First-principles data

AgSn4As4P [R-3m]; r²SCAN+rVV10; density 6.86 g/cm^3; E_hull (compound itself excluded from the hull) 74 meV atom⁻¹; E_coh per atom 3.28 eV per atom; DOS at E_F 0.42 per eV per atom
UGdO4 [I4_1/amd]; PBE; density 9.71 g/cm^3; E_hull (compound itself excluded from the hull) 29 meV atom⁻¹; E_coh per atom 7.13 eV per atom; DOS at E_F 1.05 per eV per atom